DFT results

| compound | space group | case | lab value | functional | remark | highest Γ-point phonon frequency [1/cm] |
|---|---|---|---|---|---|---|
| Ca2NbO4 | I4/mmm | - | - | DFT-HSE06 | without LO-TO splitting | 671 |
| ZrRhPdCu | Pmmm | - | - | PET-OMat-S (machine-learned potential) | without LO-TO splitting | 211 |
| BaSr2MnSe4 | Cmcm | - | - | r2SCAN+rVV10 | has imaginary modes; without LO-TO splitting | 243 |
| LiCN4H2O | P-1 | - | - | rVV10 | without LO-TO splitting | 3111 |
| Rh2CuIn3 | Cmmm | - | - | PET-OMat-S (machine-learned potential) | without LO-TO splitting | 184 |
| AgCuGaF6 | C2/c | - | - | DFT-r2SCAN | without LO-TO splitting | 541 |
| monoclinic MgWO4 | - | +0.8% biaxial strain in the (001) plane | unstrained MgWO4 (wolframite, P2/c): highest zone-centre phonon = 916.8 cm⁻¹ (298 K, highest Raman-active mode, Ag; infrared modes not listed, Raman spectroscopy) | DFT-PBEsol | without LO-TO splitting | 895 |
| TlPN2 | Fd-3m | on the lattice of CsPN2 | - | DFT-HSE06 | without LO-TO splitting | 1210 |
| SrGaAlS4 | P4/nbm | - | - | PET-MAD-S 1.6 (machine-learned potential) | without LO-TO splitting | 486 |
| YAl2Si2 | P-3m1 | - | - | DFT-r2SCAN | without LO-TO splitting | 385 |
| MoO(PO4) | P4/n | - | - | r2SCAN+U+rVV10 | without LO-TO splitting | 1142 |
| Ca2AlNbO6 | Fm-3m | - | - | SevenNet-l3i5 (machine-learned potential) | without LO-TO splitting | 864 |
| RbYS2 | R-3m | +2.4% shear strain between [11-20] and [0001] | - | DFT-PBEsol | without LO-TO splitting | 269 |
| DyO(NO3) | Aem2 | - | - | r2SCANh | without LO-TO splitting | 1701 |
| Ca3GeS4 | Pmm2 | - | - | DFT-r2SCAN | without LO-TO splitting | 282 |
| wurtzite-stannite Cu2ZnSiS4 | - | at 2.5 GPa | - | DFT-PBEsol | without LO-TO splitting | 526 |
| IrPt2Zn | P4/mmm | - | - | DFT-HSE06 | without LO-TO splitting | 207 |
| Ru7Mn3 | P3m1 | - | - | PET-OMat-S (machine-learned potential) | without LO-TO splitting | 281 |
| ScGe2InSeS4 | Cm | - | - | MACE-MPA-0 (machine-learned potential) | without LO-TO splitting | 259 |
| Cs4RbCuO2Te | P4/mmm | +3.38% shear strain between [110] and [001] | - | DFT-r2SCAN | without LO-TO splitting | 609 |
| Sr3Al2In4 | C2/m | - | - | PET-OMat-S (machine-learned potential) | without LO-TO splitting | 247 |
| SiGe2 | Imm2 | - | - | DFT-r2SCAN | without LO-TO splitting | 410 |
| Pd5CuIn4 | P4/mmm | - | - | PET-OMat-S (machine-learned potential) | without LO-TO splitting | 175 |
| Hf2MnRh | P4/mmm | - | - | DFT-r2SCAN | without LO-TO splitting | 262 |
| In2Ga2As3Sb | P3m1 | +0.8% uniaxial strain along [1-100] | - | DFT-PBEsol | without LO-TO splitting | 244 |
| HfNi4Pt | F-43m | - | - | DFT-HSE06 | without LO-TO splitting | 380 |
| Ba2PdHfO6 | Fm-3m | - | - | DFT-r2SCAN | without LO-TO splitting | 756 |
| Ba3MgN | Pm-3m | - | - | PET-MAD-S 1.6 (machine-learned potential) | without LO-TO splitting | 147 |
| Hg6ZnS2Se5 | R3m | on the lattice of Cd6ZnS2Se5 | - | PET-OMAD-S (machine-learned potential) | without LO-TO splitting | 266 |
| GaAl3As2PSb | Cm | - | - | PET-OMat-S (machine-learned potential) | without LO-TO splitting | 373 |
| C15 YNi2 | - | - | - | DFT-r2SCAN | without LO-TO splitting | 251 |
| GaBP2 | P-4m2 | -1% uniaxial strain along [001] | - | DFT-PBEsol | without LO-TO splitting | 678 |